First-principles data

triclinic C18H16N2O4 (P-1, no. 2), at 1.5 GPa
functional: PBEsol+D3(BJ)
calculated smallest direct gap: 2.525 eV

triclinic InAsO4·H2O (P-1, no. 2)
functional: DFT-r2SCAN
hole mass (at 3° from b): 1.9 m_e
hole mass (at 17° from [101]): 11 m_e
hole mass (at 15° from [10−1]): 16 m_e

monoclinic F8LaSrY (C2, no. 5)
functional: vdW-DF-cx
remark: doubtful: the cell and its end members may not have kept one structure
energy of mixing from SrY2F8 and SrLa2F8 in the C2/m structure: 9.294 meV/atom

TiGe2O6 (C2/c), holes
functional: r2SCAN+SOC
Seebeck coefficient at 300 K (doping 1e+18 per cm³): 685 μV/K
Seebeck coefficient at 300 K (doping 1e+19 per cm³): 487 μV/K
Seebeck coefficient at 300 K (doping 1e+20 per cm³): 292 μV/K
Seebeck coefficient at 300 K (doping 1e+21 per cm³): 121 μV/K

V2AlC(0001)/Ar(100) interface
functional: r2SCAN+rVV10
remark: this method failed a lab check: work of separation
work of separation: 0.12 J/m²

monoclinic Hf8N2O (C2/m, no. 12)
functional: DFT-r2SCAN
colour CIELAB (L*): 74
colour CIELAB (a*): 0.00
colour CIELAB (b*): 2
colour CIELAB (C*): 2

SrF2(111) on top of MgB9N(10-11)
functional: r2SCAN+rVV10 with HSE06 band edges
valence offset (film less substrate): -5.13 eV
conduction offset (film less substrate): 1.59 eV

tetragonal BrCl5MnTl2 (I4mm, no. 107)
functional: DFT-PBEsol
lowest optical phonon at the zone centre (negative if imaginary): 17.95 cm⁻¹

MnWF6 (R-3)
functional: DFT-HSE06
sizes of the largest moments within atomic spheres (Mn): 4.28 μB
sizes of the largest moments within atomic spheres (W): 0.95 μB

rhombohedral ordered GeSe0.5Te0.5 (R3m, no. 160)
functional: DFT (LDA)
remark: doubtful: the gap is so narrow that the bands may be inverted
mean electron effective mass: 0.19 m_e

hexagonal La10P3Sn3 (P-62m, no. 189)
functional: DFT-r2SCAN
absorption of a small sphere in water (400 to 700 nm): 16 μm²/μm³
absorption of a small sphere in water (700 to 1350 nm): 5.8 μm²/μm³

orthorhombic CaCo2Ga3 (Cmcm, no. 63)
functional: DFT-r2SCAN
density: 6.20 g/cm³

monoclinic EuKS4Si (P2_1, no. 4)
functional: DFT-r2SCAN
electrons per atom (filled shells, S 3p): 4.7
band centre from the valence band top (filled shells, S 3p): -1.83 eV

hexagonal AgNd3Se7Si (P6_3, no. 173), at 300 K
functional: r2SCAN+rVV10
median free path (heat carriers): 23 nm
median speed (heat carriers): 2.0 km/s
median lifetime (heat carriers): 13 ps

orthorhombic Ga4LaNaS8 (Fddd, no. 70), Ga antisite on the La site (GaLa), site 8b at 0.12 0.12 0.62
functional: r2SCAN with HSE06 band edges
remark: further charges may be stable
transition level above valence band (+4/+2): 0.25 eV
transition level below conduction band (+4/+2): 2.97 eV
transition level above valence band (+2/0): 0.90 eV
transition level below conduction band (+2/0): 2.32 eV
transition level above valence band (0/-1): 1.77 eV
transition level below conduction band (0/-1): 1.45 eV

rhombohedral BBe2F2O3Tl (R32, no. 155)
functional: DFT-r2SCAN
quadrupole coupling size (O): 3.70 MHz
highest NQR line (O): 1.05 MHz
field gradient Vzz (F): 4.90 ×10²¹ V/m²
field gradient's asymmetry (F): 0.00

hexagonal N2SiY3 (P6_3/mmc, no. 194), (10-10) face
functional: DFT-r2SCAN
work function: 2.5 eV

R-3c IrF3(0001) on R-3c Ga2O3(0001), fit 2
functional: r2SCAN+rVV10 with HSE06 band edges
valence offset (film less substrate): 2.07 eV
conduction offset (film less substrate): 0.662 eV

Ag2TeSeS2 (Cc), (010) surface, ending in S over Ag, from the bulk band edges
functional: DFT-HSE06
surface ionization energy: 6.0 eV

monoclinic Ca3MoO6 (C2/m, no. 12), p-type conduction
functional: r2SCAN+SOC
remark: The holes are so heavy that they may hop rather than move in bands, which the calculation assumes
highest power factor over relaxation time (300 K): 19 ×10¹⁰ W/(m K² s)
highest power factor over relaxation time (600 K): 23 ×10¹⁰ W/(m K² s)
highest power factor over relaxation time (900 K): 25 ×10¹⁰ W/(m K² s)

amorphous P0.9Nb0.1O2.5 on monolayer MoSe2
functional: DFT-r2SCAN
remark: a learned potential made the glass; this method failed its lab check
insulator density: 1.990 g/cm³
insulator's optical permittivity: 2.057

tetragonal GaGe5La8 (I-4, no. 82)
functional: DFT-r2SCAN
electrons per atom (filled shells, La 5d): 2.0
band centre from the Fermi level (filled shells, La 5d): -1.62 eV
electrons per atom (filled shells, La 4f): 0.1
band centre from the Fermi level (filled shells, La 4f): -0.91 eV
electrons per atom (filled shells, Ga 4s): 1.3
band centre from the Fermi level (filled shells, Ga 4s): -5.48 eV

monoclinic C7H6K3N3O4PbS3 (P2_1/m, no. 11)
functional: r2SCAN+rVV10
mean Bader charge (S): 0.11 e

ordered Hf0.5Zr0.5O2 (Pc, no. 7), Al-La pair (AlHf–LaHf), an ordered alloy
functional: DFT-HSE06
remark: the host may rearrange around Al_Hf–La_Hf(+2)
net spin moment (charge +2): 2 μB

cubic Ba2CoO6U (Fm-3m, no. 225)
functional: r2SCAN+U
mean Bader basin volume (Ba): 22.6 Å³
mean Bader basin volume (Co): 9.1 Å³
mean Bader basin volume (U): 13.6 Å³
mean Bader basin volume (O): 13.3 Å³

Mg2AgAu2 (P4/mbm)
functional: DFT-r2SCAN
width of hyperbolic range: 0.00 eV
mean interband ε2 from 800 to 2500 nm: 42

rhombohedral CSY2 (R-3m, no. 166)
functional: DFT-r2SCAN
volume: 19 Å³/atom

triclinic C28H28CuN2O8 (P-1, no. 2)
functional: r2SCAN+rVV10
elastic constant (C45): -1.5 GPa
elastic constant (C46): -0.5 GPa
elastic constant (C56): 1.9 GPa

R-3c InF3(10-14) on Fd-3m Ca2Nb2O7(110)
functional: r2SCAN+rVV10 with HSE06 band edges
valence offset (film less substrate): -4.11 eV
conduction offset (film less substrate): -0.600 eV

orthorhombic Na3OS3V (Cmc2_1, no. 36), at 300 K
functional: DFT-r2SCAN
cubic forces at classical thermal displacements percent of harmonic: 19

Mg2CdO3 (P-3m1), Li on Cd's site
functional: DD-RSH-CAM
transition level above valence band (+1/-1): 1.54 eV
transition level below conduction band (+1/-1): 3.45 eV

monoclinic AgGeP3Si (Cm, no. 8), Si-site Al (AlSi), in the growth that favours it most
functional: r2SCAN with HSE06 band edges
formation energy with Fermi level at valence band top (charge 0): 0.07 eV
formation energy with Fermi level at valence band top (charge -1): 0.12 eV